Q: What does DFT (LDA) give for ordered Sn0.5Ge0.5Se0.5Te0.5 (Pmc21, #26) (-2% biaxial strain in the (100) plane)?
A: The volume per atom is 25 Å^3/atom.